First-principles data

With r2SCAN with HSE06 band edges, we obtain for a crystalline VN/a-ZrO2 gate stack (remark: a learned potential made the glass; doubtful) a hole Schottky barrier of 3.958 eV.